Calculated properties

When gamma′-vanadium pentoxide is calculated with DFT-r2SCAN, the volume of the unit cell (Z = 4) is 385.8 Å³.
When CsMnBr3 (space group P63/mmc) is calculated with r²SCAN+U+rVV10, the unit cell volume (Z = 2) is 321.1 Å³.